Computed values

Compound; Case; Theory; Seebeck coefficient α for a doping density of 1e+18/cm³ at 300 K [μV K⁻¹]; Seebeck coefficient α for a doping density of 1e+19/cm³ at 300 K [μV K⁻¹]; Seebeck coefficient α for a doping density of 1e+20/cm³ at 300 K [μV K⁻¹]
benitoite-type KCaP3O9; negative charge carriers (e⁻); HSE06 + SOC; -413; -220; -72